Simulation summary

| Compound | Symmetry | Theory | Remark | Result |
|---|---|---|---|---|
| amorphous Ag₁₃P₉Se₅Te₇₃ | - | r2SCAN+rVV10 | a learned potential made the glass | harmonic heat capacity (100 K) 0.179 J/(g K); harmonic heat capacity (150 K) 0.197 J/(g K); harmonic heat capacity (200 K) 0.206 J/(g K); harmonic heat capacity (250 K) 0.210 J/(g K); harmonic heat capacity (300 K) 0.213 J/(g K); harmonic heat capacity (400 K) 0.215 J/(g K) |
| NiMg₂CaBa | P4/mmm | DFT-r2SCAN | - | interband ε2 (3 eV) 8.4; interband ε2 (5 eV) 3.5 |
| PdCrTeO6 | P42nm | DFT-r2SCAN | - | states at Fermi level with spin-orbit coupling 0.15 per eV per atom |
| Pt₄MnCa₂Si₃ | P-4m2 | DFT-r2SCAN | - | states at Fermi level with spin-orbit coupling 0.40 per eV per atom; cohesive energy with spin-orbit coupling 5.16 eV/atom |
| Ag₃CuZr₂Si₄ | C222 | PET-OMAD-S (machine-learned potential) | - | formation energy -0.32 eV per atom |
| Bi₂GaCa₂ | Cmc2₁ | r2SCAN+rVV10 | - | mean Bader basin volume (Ca) 16.0 Å³; mean Bader basin volume (Ga) 23.7 Å³; mean Bader basin volume (Bi) 46.5 Å³ |
| Au₂La₃ | P4/mbm | DFT-r2SCAN | - | unscreened plasma energy of free electrons 2.81 eV; least unscreened plasma energy over polarisations 2.73 eV; lowest plasmon 11.43 eV; plasmonic quality −ε1/ε2 at 633 nm 0.80; sunlight absorbed by an opaque piece 32 %; daylight through a 10 nm film 33 % |
| PbCs₂F₅ | Immm | DFT-r2SCAN | - | states at the Fermi level per eV per atom of its element (Pb 6s) 0.46; states at the Fermi level per eV per atom of its element (Pb 6p) 0.023; states at the Fermi level per eV per atom of its element (F 2p) 0.12 |